Calculated properties

Crystal  Symmetry  Theory  Result
TlAl$_{2}$CSb  P4mm  LDA  volume of the unit cell (Z = 1) 105.6 Å³
GaAlN$_{2}$  P3m1  LDA  volume of the conventional unit cell (8 atoms) 85.69 Å³
La$_{2}$MoO$_{6}$  I$\bar{4}$2m  r2SCAN  unit-cell volume 298.1 Å³; number of formula units Z 2
Hf$_{2}$Si  I4/mcm  AM05  conventional cell volume (Z = 4) 217.2 Å³; volume per atom 18.10 Å³
Hf$_{2}$S$_{3}$Te  P3m1  r2SCAN+rVV10  volume of the conventional unit cell 146.1 Å³; number of formula units Z 1; volume per atom 24.35 Å³
Y$_{2}$B  R$\bar{3}$m  mBEEF  cell volume V (hexagonal axes) 244.6 Å³; number of formula units Z 3
SrBiFeTiO$_{6}$  R3  r2SCAN+U  cell volume V (hexagonal axes, 30 atoms) 372.0 Å³
Y$_{2}$CoFeCSi$_{2}$  Cm  PBEsol  unit cell volume 208.3 Å³; number of formula units Z 2; volume per atom 14.88 Å³
K$_{3}$YBi$_{2}$Se$_{6}$  C2/m  r2SCAN+rVV10  cell volume 708.2 Å³; number of formula units Z 2
Ta$_{4}$Ge$_{3}$Sn  R3m  HSE06  conventional cell volume (hexagonal axes) 464.4 Å³; number of atoms in the cell 24
rock salt SrO  Fm$\bar{3}$m  r2SCAN  unit cell volume 138.1 Å³; number of atoms in the cell 8
L11 NiCu  R$\bar{3}$m  r2SCAN  volume of the conventional unit cell (hexagonal axes, 6 atoms) 65.28 Å³
Ba$_{4}$MgCdBi$_{4}$  Cm  r2SCAN  unit-cell volume 809.6 Å³; number of formula units Z 2; volume per atom 40.48 Å³
cubic Laves phase ZrFe$_{2}$  -  BEEF-vdW  unit cell volume (Z = 8) 354.7 Å³
scheelite-type CaMoO4  I41/a  PET-OMAD-S (machine-learned potential)  unit cell volume 306.2 Å³; number of atoms in the cell 24
Ag2SbTe2Se  Cmc21  PBEsol  cell volume V 689.7 Å³; number of atoms in the cell 24; volume per atom 28.74 Å³